Simulation summary

Compound; Space group; Method; Result
trigonal TaNbInC; No. 164; r2SCAN; "tantalum electric field gradient (Vzz) 10.2 ×10²¹ V/m²; Ta quadrupolar asymmetry parameter ηQ 0.00; absolute value of eQV_zz/h at the tantalum nucleus 783 MHz; Ta NQR frequency ν_NQR (highest line) 168 MHz; niobium electric field gradient (Vzz) 4.31 ×10²¹ V/m²; Nb quadrupolar asymmetry parameter ηQ 0.00"
monoclinic HgReO4; No. 14; r2SCAN+rVV10; "rhenium electric field gradient (Vzz) 5.39 ×10²¹ V/m²; absolute value of eQV_zz/h at the rhenium nucleus 253 MHz; Re NQR frequency ν_NQR (highest line) 70.2 MHz"
Rb3CoRh2S6; C2/m; r2SCAN; "cobalt electric field gradient (Vzz) 0.195 ×10²¹ V/m²; Co quadrupolar asymmetry parameter ηQ 0.33; absolute value of eQV_zz/h at the cobalt nucleus 1.98 MHz; Co NQR frequency ν_NQR (highest line) 0.419 MHz; rhodium electric field gradient (Vzz) 1.53 ×10²¹ V/m²; Rh quadrupolar asymmetry parameter ηQ 0.04"
orthorhombic Sc3AlSi2; No. 71; r2SCAN; "aluminum electric field gradient (Vzz) -2.53 ×10²¹ V/m²; Al quadrupolar asymmetry parameter ηQ 0.54; absolute value of eQV_zz/h at the aluminum nucleus 8.98 MHz; Al NQR frequency ν_NQR (highest line) 2.56 MHz; silicon electric field gradient (Vzz) 2.03 ×10²¹ V/m²; Si quadrupolar asymmetry parameter ηQ 0.87"
tetragonal InPaV2O8; No. 82; r2SCAN; "indium electric field gradient (Vzz) 3.84 ×10²¹ V/m²; In quadrupolar asymmetry parameter ηQ 0.00; absolute value of eQV_zz/h at the indium nucleus 71.8 MHz; In NQR frequency ν_NQR (highest line) 12.0 MHz"
RbAs4O6I; P6/mmm; r2SCAN+rVV10; "rubidium electric field gradient (Vzz) 3.27 ×10²¹ V/m²; Rb quadrupolar asymmetry parameter ηQ 0.00; absolute value of eQV_zz/h at the rubidium nucleus 10.5 MHz; Rb NQR frequency ν_NQR (highest line) 5.27 MHz; arsenic electric field gradient (Vzz) -24.2 ×10²¹ V/m²; As quadrupolar asymmetry parameter ηQ 0.00"
hexagonal Y3Co11B4; No. 191; r2SCAN; "boron electric field gradient (Vzz) -0.25 ×10²¹ V/m²; B quadrupolar asymmetry parameter ηQ 0.00; absolute value of eQV_zz/h at the boron nucleus 0.245 MHz; B NQR frequency ν_NQR (highest line) 0.122 MHz"
orthorhombic LaAu2Sb; No. 59; r2SCAN; "lanthanum electric field gradient (Vzz) 1.64 ×10²¹ V/m²; La quadrupolar asymmetry parameter ηQ 0.74; absolute value of eQV_zz/h at the lanthanum nucleus 8.17 MHz; La NQR frequency ν_NQR (highest line) 1.65 MHz; antimony electric field gradient (Vzz) 13.0 ×10²¹ V/m²; Sb quadrupolar asymmetry parameter ηQ 0.38"
tetragonal Ca2RhPt4Ge3; No. 115; r2SCAN; "calcium electric field gradient (Vzz) 1.65 ×10²¹ V/m²; Ca quadrupolar asymmetry parameter ηQ 0.51; absolute value of eQV_zz/h at the calcium nucleus 1.63 MHz; Ca NQR frequency ν_NQR (highest line) 0.340 MHz; rhodium electric field gradient (Vzz) -5.35 ×10²¹ V/m²; Rh quadrupolar asymmetry parameter ηQ 0.00"
triclinic CoMoO3(SeO3)·H2O; No. 2; r2SCAN+U; "molybdenum electric field gradient (Vzz) 8.63 ×10²¹ V/m²; Mo quadrupolar asymmetry parameter ηQ 0.63; absolute value of eQV_zz/h at the molybdenum nucleus 4.59 MHz; Mo NQR frequency ν_NQR (highest line) 1.29 MHz; selenium electric field gradient (Vzz) -37.5 ×10²¹ V/m²; Se quadrupolar asymmetry parameter ηQ 0.48"
orthorhombic Ca2YGa8; No. 71; r2SCAN; "calcium electric field gradient (Vzz) -0.40 ×10²¹ V/m²; Ca quadrupolar asymmetry parameter ηQ 0.64; absolute value of eQV_zz/h at the calcium nucleus 0.390 MHz; Ca NQR frequency ν_NQR (highest line) 0.080 MHz; yttrium electric field gradient (Vzz) 1.85 ×10²¹ V/m²; Y quadrupolar asymmetry parameter ηQ 0.24"
hexagonal SrMgAl4; No. 191; r2SCAN; "strontium electric field gradient (Vzz) -1.54 ×10²¹ V/m²; Sr quadrupolar asymmetry parameter ηQ 0.00; absolute value of eQV_zz/h at the strontium nucleus 11.4 MHz; Sr NQR frequency ν_NQR (highest line) 1.90 MHz; magnesium electric field gradient (Vzz) -0.05 ×10²¹ V/m²; Mg quadrupolar asymmetry parameter ηQ 0.00"
tetragonal TaPd6In; No. 123; r2SCAN; "indium electric field gradient (Vzz) 1.65 ×10²¹ V/m²; In quadrupolar asymmetry parameter ηQ 0.00; absolute value of eQV_zz/h at the indium nucleus 30.8 MHz; In NQR frequency ν_NQR (highest line) 5.13 MHz"
YAg3Ga3; P21/m; r2SCAN; "yttrium electric field gradient (Vzz) 2.02 ×10²¹ V/m²; Y quadrupolar asymmetry parameter ηQ 0.39"
Ti2Cu3; I4/mmm; r2SCAN; "titanium electric field gradient (Vzz) 1.28 ×10²¹ V/m²; Ti quadrupolar asymmetry parameter ηQ 0.00; absolute value of eQV_zz/h at the titanium nucleus 7.64 MHz; Ti NQR frequency ν_NQR (highest line) 1.64 MHz"
hexagonal K3TaF8; No. 186; r2SCAN; "potassium electric field gradient (Vzz) -1.53 ×10²¹ V/m²; K quadrupolar asymmetry parameter ηQ 0.05; absolute value of eQV_zz/h at the potassium nucleus 2.24 MHz; K NQR frequency ν_NQR (highest line) 1.12 MHz; tantalum electric field gradient (Vzz) -11.8 ×10²¹ V/m²; Ta quadrupolar asymmetry parameter ηQ 0.00"